Calculated properties

r²SCAN predicts that In1 Ir2 Ni1 Zn2 Zr3 (Amm2) (remark: metallic, and in good metals electrons carry most of the heat) has a bulk over shear modulus of 2.77, a longitudinal sound speed of 4.70 km/s, a transverse sound speed of 2.32 km/s, a mean sound speed of 2.60 km/s, a Debye temperature of 300 K and a minimum lattice thermal conductivity of 0.78 W/(m K).